Task: estimate the Boltzmann equation in PET-MAD, on a structure that the potential relaxed and DFT didn't result for antiperovskite Sr3SbN (Pm-3m) (temperature: 300).
Answer: mean LTC at 300 K (phonon Boltzmann equation, machine-learned force field) 2.51 W/(m·K), lattice contribution to the thermal conductivity at 300 K, maximum over all directions (Boltzmann transport, machine-learnt potential) 2.51 W/(m·K), min. principal κL (300 K, BTE, MLIP) 2.51 W/(m·K), ratio of κL along the most conductive direction to that along the least conductive at 300 K (Boltzmann transport, ML interatomic potential) 1.00, isotopically pure mean κL at 300 K (MLIP, BTE) 2.52 W/(m·K) and average fractional linewidth Γ/ω at T = 300 K from the phonon BTE with an ML potential 3.9 %

Task: estimate the Boltzmann equation in PET-MAD, on a structure that the potential relaxed and DFT didn't result for CaS₄Sc₂ (P2₁/m) (temperature: 300).
Answer: mean LTC at 300 K (phonon Boltzmann equation, machine-learned force field) 4.48 W/(m·K), lattice contribution to the thermal conductivity at 300 K, maximum over all directions (Boltzmann transport, machine-learnt potential) 7.54 W/(m·K), min. principal κL (300 K, BTE, MLIP) 2.08 W/(m·K), ratio of κL along the most conductive direction to that along the least conductive at 300 K (Boltzmann transport, ML interatomic potential) 3.62, isotopically pure mean κL at 300 K (MLIP, BTE) 4.52 W/(m·K) and average fractional linewidth Γ/ω at T = 300 K from the phonon BTE with an ML potential 1.3 %

Task: estimate the Boltzmann equation in PET-OMat, on a structure that the potential relaxed and DFT didn't result for CuO₅PTh₃ (P3m1) (temperature: 300).
Answer: mean LTC at 300 K (phonon Boltzmann equation, machine-learned force field) 6.48 W/(m·K), lattice contribution to the thermal conductivity at 300 K, maximum over all directions (Boltzmann transport, machine-learnt potential) 8.69 W/(m·K), min. principal κL (300 K, BTE, MLIP) 2.07 W/(m·K), ratio of κL along the most conductive direction to that along the least conductive at 300 K (Boltzmann transport, ML interatomic potential) 4.20, isotopically pure mean κL at 300 K (MLIP, BTE) 6.50 W/(m·K) and average fractional linewidth Γ/ω at T = 300 K from the phonon BTE with an ML potential 2.4 %

Task: estimate the Boltzmann equation in PET-MAD, on a structure that the potential relaxed and DFT didn't result for Na2SrHgAs2 (Pmc21) (temperature: 300).
Answer: mean LTC at 300 K (phonon Boltzmann equation, machine-learned force field) 0.48 W/(m·K), lattice contribution to the thermal conductivity at 300 K, maximum over all directions (Boltzmann transport, machine-learnt potential) 0.61 W/(m·K), min. principal κL (300 K, BTE, MLIP) 0.33 W/(m·K), ratio of κL along the most conductive direction to that along the least conductive at 300 K (Boltzmann transport, ML interatomic potential) 1.83, isotopically pure mean κL at 300 K (MLIP, BTE) 0.48 W/(m·K) and average fractional linewidth Γ/ω at T = 300 K from the phonon BTE with an ML potential 6.2 %

Q: What does Boltzmann equation in PET-MAD, on a structure that the potential relaxed and DFT didn't give for Ac₂AlCoO₆ (Fm3̄m) (temperature: 300)?
A: The mean LTC at 300 K (phonon Boltzmann equation, machine-learned force field) is 8.05 W/(m·K), the lattice contribution to the thermal conductivity at 300 K, maximum over all directions (Boltzmann transport, machine-learnt potential) is 8.05 W/(m·K), the min. principal κL (300 K, BTE, MLIP) is 8.05 W/(m·K), the ratio of κL along the most conductive direction to that along the least conductive at 300 K (Boltzmann transport, ML interatomic potential) is 1.00, the isotopically pure mean κL at 300 K (MLIP, BTE) is 8.05 W/(m·K) and the average fractional linewidth Γ/ω at T = 300 K from the phonon BTE with an ML potential is 2.3 %.

Q: What does Boltzmann equation in PET-MAD, on a structure that the potential relaxed and DFT didn't give for BaGe(BO3)2 (R-3) (temperature: 300)?
A: The mean LTC at 300 K (phonon Boltzmann equation, machine-learned force field) is 4.36 W/(m·K), the lattice contribution to the thermal conductivity at 300 K, maximum over all directions (Boltzmann transport, machine-learnt potential) is 4.94 W/(m·K), the min. principal κL (300 K, BTE, MLIP) is 3.19 W/(m·K), the ratio of κL along the most conductive direction to that along the least conductive at 300 K (Boltzmann transport, ML interatomic potential) is 1.55, the isotopically pure mean κL at 300 K (MLIP, BTE) is 4.42 W/(m·K) and the average fractional linewidth Γ/ω at T = 300 K from the phonon BTE with an ML potential is 2.1 %.

Task: estimate the Boltzmann equation in PET-OMat, on a structure that the potential relaxed and DFT didn't result for Rb2UO4 (I4/mmm) (temperature: 300).
Answer: mean LTC at 300 K (phonon Boltzmann equation, machine-learned force field) 2.95 W/(m·K), lattice contribution to the thermal conductivity at 300 K, maximum over all directions (Boltzmann transport, machine-learnt potential) 3.87 W/(m·K), min. principal κL (300 K, BTE, MLIP) 1.10 W/(m·K), ratio of κL along the most conductive direction to that along the least conductive at 300 K (Boltzmann transport, ML interatomic potential) 3.52, isotopically pure mean κL at 300 K (MLIP, BTE) 2.96 W/(m·K) and average fractional linewidth Γ/ω at T = 300 K from the phonon BTE with an ML potential 3.6 %

Q: What does Boltzmann equation in PET-MAD, on a structure that the potential relaxed and DFT didn't give for Li3SrCuN2 (Pmmm) (temperature: 300)?
A: The mean LTC at 300 K (phonon Boltzmann equation, machine-learned force field) is 7.45 W/(m·K), the lattice contribution to the thermal conductivity at 300 K, maximum over all directions (Boltzmann transport, machine-learnt potential) is 12.96 W/(m·K), the min. principal κL (300 K, BTE, MLIP) is 2.50 W/(m·K), the ratio of κL along the most conductive direction to that along the least conductive at 300 K (Boltzmann transport, ML interatomic potential) is 5.18, the isotopically pure mean κL at 300 K (MLIP, BTE) is 7.63 W/(m·K) and the average fractional linewidth Γ/ω at T = 300 K from the phonon BTE with an ML potential is 3.1 %.